First-principles data

Q: What does DFT-PBEsol give for orthorhombic Ta₄Ga₂N in Pbam?
A: The cell volume (Z = 2) is 213.0 Å³.

Task: estimate the DFT-PBEsol result for tetragonal CaPtTe in I4₁md.
Answer: cell volume (12 atoms) 292.6 Å³

Task: estimate the MACE-MPA-0 (a learned potential that was trained on PBE), at its own relaxed structure and not DFT's result for tetragonal iron trigallide in P4₂/mnm.
Answer: cell volume (16 atoms) 253.4 Å³

Task: estimate the PET-OMat-S (machine-learned potential) result for chalcopyrite InGaP₂.
Answer: cell volume 375.5 Å³, number of atoms in the cell 16 and volume per atom 23.47 Å³

Task: estimate the PET-OMAD-S (machine-learned potential) result for orthorhombic BaYAgSe₃ in Cmcm.
Answer: cell volume 624.2 Å³ and number of formula units Z 4

Task: estimate the HSEsol result for monoclinic Al₃Se₂S₂ in C2/m.
Answer: cell volume (Z = 2) 258.5 Å³

Q: What does r²SCAN+rVV10 give for orthorhombic Hf₆TeSe₃ in Amm2?
A: The cell volume is 444.9 Å³, the number of atoms in the cell is 20 and the volume per atom is 22.24 Å³.

Task: estimate the DFT-PBEsol result for monoclinic OsAg₂CuO₄ in P2/m.
Answer: cell volume 99.87 Å³ and number of atoms in the cell 8

Q: What does DFT (r2SCAN) give for trigonal NaGeOsO₆ in P312?
A: The cell volume is 112.8 Å³ and the number of atoms in the cell is 9.

Task: estimate the MS2 result for tetragonal MgPt₂Zn in P4/mmm.
Answer: cell volume 57.90 Å³ and number of formula units Z 1

Task: estimate the r²SCAN+U result for cubic tungsten trifluoride in Fd3̄m.
Answer: cell volume 1376 Å³ and number of formula units Z 16

Q: What does DFT (r2SCAN) give for trigonal Y₃N in P3̄m1?
A: The cell volume is 567.1 Å³, the number of atoms in the cell is 24 and the volume per atom is 23.63 Å³.

Q: What does r²SCAN+rVV10 give for rhombohedral Mo₃PN₄ in R3m?
A: The cell volume (hexagonal axes) is 2503 Å³ and the number of atoms in the cell is 240.

Q: What does DFT (r2SCAN) give for orthorhombic TbCo₄Ga in Cmmm?
A: The cell volume is 174.0 Å³ and the number of formula units Z is 2.

Task: estimate the DFT (LDA) result for triclinic BiTeH in P1̄.
Answer: cell volume (Z = 2) 163.0 Å³

Q: What does PET-OMAD-S (machine-learned potential) give for rhombohedral Hf₂BiN in R3m?
A: The cell volume (hexagonal axes, 12 atoms) is 207.4 Å³ and the volume per atom is 17.28 Å³.

Task: estimate the DFT (r2SCAN) result for tetragonal KSc₂TaO₆ in P4mm.
Answer: cell volume 127.8 Å³ and number of atoms in the cell 10

Task: estimate the r²SCAN+U result for cubic Cs₂Mn₂O₅ in I2₁3.
Answer: cell volume 737.3 Å³ and number of formula units Z 4

Q: What does DFT (r2SCAN) give for Heusler TiFe₂Sn in Fm3̄m?
A: The cell volume (Z = 4) is 215.4 Å³.

Task: estimate the DFT (r2SCAN) result for MgZr3Co8 in R3m.
Answer: cell volume (hexagonal axes) 493.2 Å³, number of formula units Z 3 and volume per atom 13.70 Å³

Q: What does DFT-PBEsol give for rhombohedral MoAl₅ in R3̄c?
A: The cell volume (hexagonal axes) is 547.0 Å³, the number of formula units Z is 6 and the volume per atom is 15.20 Å³.

Q: What does DFT (r2SCAN) give for tetragonal HfTiAg in P4/nmm?
A: The cell volume (6 atoms) is 112.5 Å³.

Q: What does DFT (r2SCAN) give for monoclinic Hf₃Ag₂In₂ in C2/m?
A: The cell volume is 285.9 Å³ and the number of formula units Z is 2.

Task: estimate the MACE-MPA-0 (machine-learned potential) result for orthorhombic GaAlN₂ in Pmc2₁.
Answer: cell volume 89.47 Å³ and number of formula units Z 2